{"formula": "orthorhombic NiSbO2", "sg": "C2221, orthorhombic", "case": "ε_[100] = +1%, uniaxial", "xc": "PBEsol", "lowest zone-centre optic mode frequency (negative when imaginary) [1/cm]": 70.94}
{"formula": "orthorhombic In4Cu2Sr", "sg": "Pnma, orthorhombic", "xc": "r²SCAN", "ωp [eV]": 4.47, "RMS Fermi velocity [×10⁵ m/s]": 7.40, "interconnect figure of merit ρλ [×10⁻¹⁶ Ω m²]": 19.3, "minimum plasma energy ħω_p [eV]": 3.49, "largest principal plasma frequency [eV]": 5.48, "ρλ product along the best axis [×10⁻¹⁶ Ω m²]": 13.1}
{"formula": "KBa7Sr7Gd(O2)16", "sg": "P1", "xc": "HSE06", "theoretical bandgap energy [eV]": 4.72}
{"formula": "tetragonal NpPrLi2O2Se2", "sg": "P4mm, tetragonal", "xc": "r²SCAN", "remark": "4f levels left out", "E_above_hull [meV per atom]": 18, "calculated density [g/cm^3]": 6.60, "total moment (4f moments not included) [μB per formula unit]": 0.00}
{"formula": "triclinic Ta3Se8Br6", "sg": "P-1, triclinic", "xc": "HSE06", "theoretical bandgap energy [eV]": 0.00}
{"formula": "LaAlO3(10−10) covered by K(110)", "xc": "r2SCAN+rVV10 with HSE06 band edges", "n-type SBH [eV]": 0.49}
{"formula": "CsCl-type CoSc", "case": "double counting: fixed, bands: r2scan, kelvin: 600, wavelength: 5000", "xc": "r2SCAN+DMFT at 600 K with a fixed double counting", "energy gap of the paramagnetic phase in the DMFT optical-response calculation [eV]": 0.0, "DMFT-calculated reflectivity R at λ = 5000 nm [%]": 88, "solar-weighted absorptance of a smooth, flat surface from dynamical mean-field theory [%]": 43.7, "observed": "CoSc (CsCl type, Pm-3m): band gap = 0 eV (a metal, no gap)"}
{"formula": "trigonal AlGeP", "sg": "P3m1, trigonal", "case": "p-type conduction", "xc": "r2SCAN + SOC", "remark": "The undoped crystal's own electrons and holes change the coefficient by 10 μV/K or more up to 10¹⁸ per cm³ at 900 K, and the second set's often at heavier doping and lower temperature too. Those values hang on the gap, and on giving electrons and holes the same relaxation time. r2SCAN usually makes a gap too narrow. HSE06 gives these bands a gap of 1.20 eV", "thermopower at 300 K for a doping level of 1e+18 cm⁻³ [μV K⁻¹]": 390, "thermopower at 300 K for a doping level of 1e+19 cm⁻³ [μV K⁻¹]": 206, "thermopower at 300 K for a doping level of 1e+20 cm⁻³ [μV K⁻¹]": 80, "thermopower at 300 K for a doping level of 1e+21 cm⁻³ [μV K⁻¹]": 20}
{"formula": "TiWIr6", "sg": "P-6m2", "xc": "r²SCAN", "bare Drude plasma energy [eV]": 4.83, "minimum unscreened ħω_p over polarizations [eV]": 4.45, "lowest plasmon energy ħω_pl [eV]": 13.49, "percentage of solar radiation absorbed by an opaque slab [%]": 40, "luminous transmittance of a 10 nm thick film [%]": 10, "spectral width of the hyperbolic regime [eV]": 0.00}
{"formula": "monoclinic La2N2S", "sg": "C2/c, monoclinic", "xc": "r²SCAN", "bulk modulus K [GPa]": 91}
{"formula": "rhombohedral ScI3", "sg": "R-3, rhombohedral", "case": "biaxially strained by +1.5% in the (0001) plane", "xc": "LDA", "theoretical bandgap energy [eV]": 1.69}
{"formula": "orthorhombic Hf2CuLaN4", "sg": "Cmcm, orthorhombic", "case": "interstitial hydrogen atom", "xc": "HSE06", "transition level ε(+/0) measured from the VBM [eV]": 1.01, "transition level ε(+/0) measured down from the CBM [eV]": 0.00}